Computed values

orthorhombic SSeSn₂ [Pmn2₁] by DFT-LDA => unit-cell volume 195.1 Å³, number of formula units Z 2
tetragonal AgBCuGaO₄ [I-4] by DFT (PBEsol) => volume of the conventional unit cell (16 atoms) 165.1 Å³
InAlS2 [C2/c] by PET-OMat-S (machine-learned potential) => cell volume V 419.9 Å³, number of formula units Z 4, volume per atom 26.24 Å³
Sc2Pt3Zn [P-3m1] by HISS+SOC => unit-cell volume 98.83 Å³, number of atoms in the cell 6, volume per atom 16.47 Å³
AlB2-type ZrB2 [P6/mmm] by PBE0 => conventional cell volume 30.45 Å³, number of formula units Z 1
trigonal HfN₃Nb₂ [P-3m1] by PW91 => cell volume V 66.65 Å³, number of formula units Z 1, volume per atom 11.11 Å³
orthorhombic BaCsLiO₄Pb [Cmc2₁] by DFT (r2SCAN) => unit cell volume 605.1 Å³, number of formula units Z 4
monoclinic ordered BaAl₁.₅Ga₀.₅Se₄ [Pm] by hybrid DFT (HSE06) => volume of the unit cell (14 atoms) 410.1 Å³
trigonal CGeSi [P3m1] by DFT (r2SCAN) => cell volume V (Z = 2) 83.92 Å³, volume per atom 13.99 Å³
monoclinic Al₂Hg₅ [C2/c] by PET-OMAD-S (machine-learned potential) => conventional cell volume 616.5 Å³, number of atoms in the cell 28
trigonal ordered K₀.₅Na₀.₅CdSb [P-3m1] by DFT (r2SCAN) => volume of the unit cell (6 atoms) 181.2 Å³
monoclinic Al₂GeO₈Sc₂ [C2/m] by MACE-MPA-0+D3(BJ) (machine-learned potential) => conventional cell volume (26 atoms) 273.6 Å³
tetragonal CsHNb₂O₅ [I4₁md] by DFT (r2SCAN) => unit cell volume 572.4 Å³, number of atoms in the cell 36
trigonal CrI₆LiRb₂ [P-3m1] by r²SCAN+rVV10 => unit cell volume (10 atoms) 372.1 Å³, volume per atom 37.21 Å³
tetragonal AsPd₅Sn [P4/mmm] by MS-PBEl => unit cell volume 112.3 Å³, number of atoms in the cell 7, volume per atom 16.04 Å³
triclinic Cs₂K₄Pd₃PtRb₂Te₈ [P1] by DFT (r2SCAN) => unit-cell volume 705.8 Å³, number of atoms in the cell 20
cubic AlPt₂Ti [Fm-3m] by HSE12s => conventional cell volume (Z = 4) 241.1 Å³
W2IrRh [Pmm2] by mBEEF => volume of the conventional unit cell 57.28 Å³, number of formula units Z 1, volume per atom 14.32 Å³
tetragonal Mo₂N₇Ti₆ [P4/mmm] by DFT (r2SCAN) => unit-cell volume 150.4 Å³, number of formula units Z 1
cubic AgO₈Pd₆Y [Pm-3] by DFT (r2SCAN) => unit cell volume 192.6 Å³, number of formula units Z 1
tetragonal CHf₅P₄ [I4/m] by DFT (r2SCAN) => unit cell volume (20 atoms) 336.9 Å³
orthorhombic B₆BeSiZr₄ [Pmm2] by DFT (r2SCAN) => volume of the unit cell (Z = 1) 135.6 Å³
FeCoNi2 [Pmma] by DFT (PBEsol) => unit cell volume (8 atoms) 84.54 Å³
trigonal AlAs₂Ga [P3m1] by GFN1-xTB (tight binding) => cell volume 182.5 Å³, number of formula units Z 2
ε-hafnium(II) hydride by DFT (PBE) => unit cell volume (Z = 2) 52.17 Å³
cubic stannic sulfide [Fd-3m] by DFT (PBEsol) => cell volume V (Z = 16) 1114 Å³, volume per atom 23.21 Å³
TaNbO5 [P2/m] by SevenNet-l3i5 (machine-learned potential) => unit-cell volume (14 atoms) 200.1 Å³
rhombohedral Li₃PaPu₃S₈ [R-3m] by DFT (r2SCAN) => unit cell volume (hexagonal axes, 45 atoms) 1042 Å³, volume per atom 23.16 Å³
ZnRh2O4 [Fd-3m] by DFT-LDA => unit cell volume 596.8 Å³, number of atoms in the cell 56
hexagonal AlAuHf [P-6m2] by DFT (r2SCAN) => cell volume V (3 atoms) 53.98 Å³, volume per atom 17.99 Å³
triclinic Al₃BS₆ [P1] by hybrid DFT (HSE06) => unit cell volume 194.0 Å³, number of formula units Z 1, volume per atom 19.40 Å³
cubic CLa₃Tl [Pm-3m] by PET-OMAD-S (machine-learned potential) => unit cell volume (5 atoms) 139.8 Å³